{"compound": "intermetallic Ta5Mo", "space_group": "C2/m, #12", "method": "PBEsol+DMFT", "γ [mJ/(mol K²)]": 14.082}